Computed values

compound & space group & functional & mean Bader basin volume (C) [Å³] & mean Bader basin volume (H) [Å³] & mean Bader basin volume (O) [Å³] & mean Bader basin volume (S) [Å³] \\
\hline
C5H6O4S3 & C2/c & r2SCAN+rVV10 & 7.5 & 4.2 & 16.5 & 24.4 \\